DFT results

With HSE06, we obtain for xenotime-type ScAsO4 a highest Γ-point phonon frequency without LO–TO splitting (HSE06) of 930 cm⁻¹, an IR intensity of the strongest mode (HSE06) of 1726 km/mol per formula unit, a HSE06 total integrated infrared absorption intensity per unit volume of 70.55 km/mol per Å³, a relative contribution of the most intense peak to the total infrared intensity at the HSE06 level of 35 % and a position of the strongest IR peak (HSE06) of 807 cm⁻¹.